DFT results

Task: estimate the DFT-PBEsol result for tetragonal K2CuAuI6 in I4/mmm.
Answer: unit cell volume 739.7 Å³, number of atoms in the cell 20 and volume per atom 36.98 Å³

Q: What does DFT-PBEsol give for hexagonal TaWRuC in P-6m2?
A: The unit cell volume is 104.9 Å³, the number of formula units Z is 2 and the volume per atom is 13.11 Å³.

Q: What does HSE06+D3 give for monoclinic Ca2CdI6 in C2/m?
A: The conventional cell volume (Z = 2) is 731.1 Å³.

Q: What does DFT-PBEsol give for cubic DyPdAgZn in F-43m?
A: The cell volume V is 288.0 Å³, the number of atoms in the cell is 16 and the volume per atom is 18.00 Å³.

Q: What does DFT (LDA) give for trigonal Nb4Al2CN in P-3m1?
A: The cell volume is 110.5 Å³ and the number of atoms in the cell is 8.

Task: estimate the r2SCAN+rVV10 result for Bi2SbTe5 in C2/m.
Answer: unit cell volume 1104 Å³, number of atoms in the cell 32 and volume per atom 34.50 Å³

Task: estimate the vdW-DF-cx result for RbC8 in Fddd.
Answer: unit cell volume (Z = 8) 951.1 Å³

Task: estimate the DFT-PBE result for orthorhombic Si3GeSn2 in F222.
Answer: unit cell volume (24 atoms) 489.8 Å³

Task: estimate the r2SCAN+rVV10 result for tetragonal Be2SnSiAs4 in I-4.
Answer: cell volume 325.9 Å³, number of formula units Z 2 and volume per atom 20.37 Å³

Q: What does DFT-r2SCAN give for Ba7Co2O10 in Cmce?
A: The unit cell volume (76 atoms) is 1373 Å³ and the volume per atom is 18.07 Å³.

Task: estimate the r2SCAN+rVV10 result for orthorhombic CsAmCdPo3 in Cmcm.
Answer: unit cell volume 958.3 Å³, number of formula units Z 4 and volume per atom 39.93 Å³

Task: estimate the DFT-PBEsol result for orthorhombic Co2VSiGe in Cmcm.
Answer: cell volume (Z = 4) 251.9 Å³ and volume per atom 12.60 Å³